Nb3ScO6 (space group P6322, #182) by DFT-r2SCAN → magnetization M 0.0 μB/atom
ThCr2Si2-type SrCo2P2 (space group I4/mmm) by DFT-PBE → magnetization M 0.2 μB/atom